[PBE] LaIr₂BeSi (P4/nmm): unit cell volume (10 atoms) = 169.1 Å³